Calculated properties

At the DFT (r2SCAN) level, Ti4Pt4Pb3Si [#25] shows an average electron effective mass of 1.53 m₀.
At the r²SCAN+rVV10 shifted to the HSE06 gap level, C16H11N3 [#2] shows a threshold energy for direct absorption of 1 per micrometer of 3.94 eV, a calculated onset energy in excess of the band gap Eg of 0.06 eV, a threshold energy for direct absorption of 10 per micrometer of 4.01 eV, a linear absorption coefficient (direct transitions, 589 nm) of 0.00 per μm and a photovoltaic efficiency limit of a 0.5 μm film from direct optical transitions of 0.1 %.
At the r²SCAN+rVV10 level, Al2Si4O10(O2) [#2] shows a root-mean-square displacement of oxygen atoms along a at 298 K of 0.089 angstrom, a root mean square displacement (RMSD) of O along the crystallographic b axis at 298 K of 0.085 angstrom and an O c-axis RMS displacement at 298 K of 0.086 angstrom.
At the DFT (r2SCAN) level, Co3PtN [Pm-3m] (+1% biaxial strain in the (001) plane) shows a volume of 11.0 Å³/atom.
According to r²SCAN+U and HSE06, BaCoRhO6 [#1] has a total (electronic + ionic) dielectric constant of 18.6.
According to DFT (r2SCAN), the scheelite ScVO4(101) surface (outermost layer O, subsurface O, V and O) has a calculated energy gap at the surface of 2.32 eV.
At the r²SCAN+U level, the SrV4O10(01-1) surface [#2] (outermost layer O (out of VO), subsurface V (out of VO) and O) shows a site-projected magnetic moment of the outermost V atoms of 0.66 Bohr magnetons.
According to DFT (r2SCAN), Sc2TaN3 [#62] has a calculated band gap of 0.00 eV.